According to DFT (r2SCAN), NiPd₃Sb₂ (space group No. 72) has a unscreened plasma energy of free electrons of 5.09 eV, a least unscreened plasma energy over polarisations of 4.07 eV, a lowest plasmon of 14.71 eV, a plasmonic quality −ε1/ε2 at 633 nm of 0.53, a sunlight absorbed by an opaque piece of 36 % and a daylight through a 10 nm film of 37 %.